First-principles data

[r2SCAN+rVV10 and r2SCAN] P1 S2 Sc1 Se2 (P-1): electron Frohlich coupling = 1.20, electron polaron binding = 42 meV, electron polaron mass = 1.5 m_e, hole Frohlich coupling = 1.65, hole polaron binding = 59 meV, hole polaron mass = 3.0 m_e
[r2SCAN+rVV10] Cr1 I1 Te1 (P41212): formation energy = -0.50 eV/atom